DFT results

1. rhombohedral magnesium cadmium mercury selenide (MgCdHg2Se4) (space group R3m), R3m order with 10% unlike pairs: LDA (remark: doubtful: it includes the strain energy of another functional's geometry) total energy minus that of the R3m configuration in which 20% of pairs are unlike -1.550 meV/atom